Simulation summary

compound	symmetry	system	theory	remark	result
tetragonal Zr2WSi2	P4/mbm, no. 127	-	DFT (PBEsol)	-	volume 16.7 Å³/atom
Sr2GdSbO6	P21/c	(10-1) surface, ending in O over O and O	r2SCAN meta-GGA	-	moment within spheres of topmost atoms (Gd) 6.75 μB
tetragonal AgLiWO4	I-4, no. 82	-	DFT (PBEsol)	-	static permittivity 6.0
triclinic C3H4LiN7O	P-1, no. 2	-	r2SCAN+rVV10	-	electrons per atom (filled shells, H 1s) 0.5; band centre from the valence band top (filled shells, H 1s) -6.79 eV
KNbO3/PbSnO3 interface on a (001) PbSnO3 substrate	-	-	a dielectric-dependent hybrid+SOC	this method failed a lab check: barrier for electrons	electron barrier from the first layer into the second 0.576 eV
monoclinic C7H4BClF3KO	P21/c, no. 14	-	r2SCAN+rVV10	-	elastic constant (C11) 29.3 GPa; elastic constant (C12) 13.1 GPa; elastic constant (C13) 4.8 GPa; elastic constant (C22) 32.2 GPa; elastic constant (C23) 5.5 GPa; elastic constant (C33) 30.9 GPa
alpha-PbO	P4/nmm	S on O's site	r2SCAN+rVV10 with HSE06 band edges	further charges may be stable	transition level above valence band (+2/0) 0.21 eV; transition level below conduction band (+2/0) 1.68 eV
orthorhombic TmCoGe	Pnma, no. 62	-	r2SCAN meta-GGA	-	largest spin moment within a sphere without 4f moments 1.17 μB; best other order less best altermagnet -4.0 meV per magnetic atom
hexagonal V4ZnGeN2	P-6m2, no. 187	-	r2SCAN meta-GGA	-	plasma frequency 2.68 eV; rms Fermi velocity 2.66 ×10⁵ m/s; resistivity times mean free path 20.6 ×10⁻¹⁶ Ω m²; lowest plasma frequency 1.09 eV; highest plasma frequency 3.19 eV; resistivity times mean free path along best axis 14.9 ×10⁻¹⁶ Ω m²
Ca2Pd2Bi	P4/mbm	-	rev-vdW-DF2	-	density of states within about 0.2 eV of the Fermi level 0.418 states/eV per atom
orthorhombic Nd3ReO7	Cmcm, no. 63	-	r2SCAN meta-GGA	-	shear modulus 72.6 GPa; Young's modulus 187 GPa; Poisson ratio 0.28; density 7.86 g/cm³; hydrostatic bulk modulus 139 GPa; universal anisotropy index 0.30
monoclinic C12H8N6O2S	C2/c, no. 15	-	r2SCAN+rVV10	-	mean Bader charge (C) 0.12 e; mean Bader charge (H) 0.10 e; mean Bader charge (O) -1.35 e; mean Bader charge (N) -0.55 e; mean Bader charge (S) 3.71 e
film of CaSnF6(01-12) [R-3] on 4H SiC(10-10)	-	-	r2SCAN+rVV10	-	work of separation 2.19 J/m²; shortest distance across 1.63 Å; interface dipole 0.658 eV
tetragonal LuHfH4	P4/mmm, no. 123	-	r2SCAN meta-GGA	-	reflectance (450 nm) 40 %; reflectance (550 nm) 39 %; reflectance (633 nm) 41 %; reflectance (650 nm) 42 %
monoclinic V2Mo2O11	C2/m, no. 12	-	r2SCAN+U	-	net moment 0.00 μB/atom
rhombohedral Mg8Mn3O11	R-3m, no. 166	-	r2SCAN+U	-	isochoric specific heat at 298 K 0.791 J/(g K)
RuGeSi	P4/nmm	-	DFT (PBEsol)	-	lowest optical phonon at the zone centre (negative if imaginary) 117.3 cm⁻¹
tetragonal Y2Ni3GaSn4	P-4m2, no. 115	-	r2SCAN meta-GGA	-	states at Fermi level with spin-orbit coupling 0.36 per eV per atom
hexagonal WMoTaC3	P-6, no. 174	-	DFT (PBEsol)	-	elastic constant C33 876.6 GPa; elastic constant C44 223.3 GPa; Poisson's ratio (Hill average) 0.238; longitudinal speed of sound in a polycrystal 7.151 km/s; transverse speed of sound in a polycrystal 4.191 km/s; elastic Debye temperature 630.5 K
o-HfO2	Pca21, no. 29	pair made of a vacant oxygen site and fluorine at the oxygen position	HSE06 hybrid DFT	-	net spin moment (charge +3) 0 μB; net spin moment (charge +2) 1 μB; net spin moment (charge +1) 0 μB; net spin moment (charge 0) 1 μB; net spin moment (charge -1) 0 μB; net spin moment (charge -3) 0 μB
triclinic Pb2V3O9	P1, no. 1	-	r2SCAN+U	-	distance to the next valence band of its spin 0.02 eV
trigonal NaMnVCl6	P-31c, no. 163	-	r2SCAN+U	-	magnetisation 0.38 T
monoclinic LaRhBi2	C2/c, no. 15	-	r2SCAN+rVV10	-	mean interband ε2 from 800 to 2500 nm 29
monoclinic Ca2IrGa2	C2/c, no. 15	-	r2SCAN meta-GGA	-	permittivity at 633 nm (ε1) -5.1; permittivity at 633 nm (ε2) 12
orthorhombic Cu2MoO4	Fddd, no. 70	vacant oxygen site	r2SCAN with HSE06 band edges	-	zero phonon line (hole capture at charge -1) 1.86 eV; relaxation energy (hole capture at charge -1) 0.42 eV; mean phonon energy (hole capture at charge -1) 51 meV; classical barrier to nonradiative capture (hole capture at charge -1) 1.24 eV; emission peak if radiative (hole capture at charge -1) 1.44 eV; emission width at 300 K (hole capture at charge -1) 0.40 eV
amorphous 50.4Al2O3·49.6SiO2	-	-	r2SCAN with HSE06's shift	a learned potential made the glass	calculated Tauc gap 5.970 eV; refractive index at 633 nm 1.606
tetragonal Rb2AsOF5	I4mm, no. 107	neutral vacant oxygen site, 36-atom host supercell	HSE06 hybrid DFT	-	calculated widest gap near the Fermi level 5.085 eV; calculated gap between filled and empty levels 5.085 eV
HgAsP	R3m	-	HSE06+SOC	-	undoped carriers of each sign (600 K) 6.8e+16 per cm³; undoped carriers of each sign (900 K) 1.3e+18 per cm³
Pb7Sn8NbTe16	Cm	-	r2SCAN+rVV10	-	density 7.25 g/cm³; energy above competing phases 56 meV/atom; cohesive energy 3.35 eV/atom; states at Fermi level 0.00 per eV per atom
trigonal KAgFe2Cl8	P-3m1, no. 164	-	r2SCAN+U+rVV10	-	distance to the next valence band of its spin 0.11 eV
tetragonal CuCm2O4	I4/mmm, no. 139	-	r2SCAN+U	-	plasma frequency 0.98 eV; rms Fermi velocity 1.83 ×10⁵ m/s; resistivity times mean free path 100 ×10⁻¹⁶ Ω m²; lowest plasma frequency 0.44 eV; highest plasma frequency 1.16 eV; resistivity times mean free path along best axis 74.9 ×10⁻¹⁶ Ω m²
BaMgTiF7	P21/c	-	HSE06 hybrid DFT	-	calculated band gap 3.41 eV